- Ca3N2 (space group C2/m), temperature: 300: Boltzmann equation in the hybrid HSE06 average lattice thermal conductivity at 300 K from the Boltzmann transport equation (HSE06) 2.86 W m-1 K-1, lattice thermal conductivity along the least conductive direction at 300 K (BTE, HSE06) 2.24 W m-1 K-1, κph anisotropy ratio (max/min, 300 K, HSE06-BTE) 1.53, mean ratio of phonon linewidth to phonon frequency at 300 K from the Boltzmann equation with HSE06 force constants 4.27 %, coherence (tunnelling) conductivity normalised to total κL at 300 K (HSE06 + BTE) 25.27 %
- Mo3IrPt2 (space group P2/m), (100) surface, 9.7 Å film: HSE06 computed bandgap 0.0 eV
- GaAlPAs (space group R3m): r²SCAN (remark: without LO-TO splitting) maximum zone-center phonon frequency (no LO-TO splitting) 428 1/cm
- Na4GaCl5 (space group C2/m): PET-MAD-S 1.6 (machine-learned potential) G_Hill 13.87 GPa, polycrystalline Young's modulus (Hill) 35.20 GPa, highest Gamma-point phonon wavenumber of the calculated cell 201.0 1/cm, Poisson's ratio (Hill) 0.269, polycrystalline longitudinal sound velocity 4.251 km/s, S-wave velocity of the polycrystalline material 2.391 km/s